| crystal | symmetry | method | spectral reflectance R(λ) at 450 nm [%] | spectral reflectance R(λ) at 550 nm [%] | spectral reflectance R(λ) at 633 nm [%] | spectral reflectance R(λ) at 650 nm [%] |
|---|---|---|---|---|---|---|
| tetragonal AuGaMg$_4$ | No. 123 | r²SCAN | 60 | 56 | 73 | 74 |